First-principles data

tetragonal Ti3ZnO (P4/mbm) | PBEsol | ρel-ph (T = 300 K, lowest-resistivity direction): 73.56 μΩ·cm | electrical resistivity anisotropy ratio (max/min): 1.86 | phonon-limited electrical resistivity at 77 K from the Ziman formula: 14.08 μΩ·cm | temperature coefficient of resistivity (TCR) due to electron-phonon scattering at 300 K: 0.383 % per K | Drude relaxation time at 300 K: 10.3 fs | Drude plasma frequency ωp from PBEsol: 2.12 eV